Computed values

Hf2Mn3Ge in P63/mmc, j: 1.05, double counting: fixed, bands: r2scan, kelvin: 600 / r²SCAN+DMFT at 600 K with J = 1.05 eV and a fixed double counting / change in resistivity ρ on lowering the assumed scattering rate from Γ to Γ/10: 1 % / DMFT power factor in the paramagnetic state at 600 K: 0.0 μW/(cm K²) / κ_el (DMFT, PM phase, T = 600 K): 8.1 W/(m K)